intermetallic YRh₃Al₂ (space group P6/mmm, no. 191) was studied in PBEsol+DMFT, where its electronic heat capacity coefficient γ equals 7.464 mJ/(mol K²).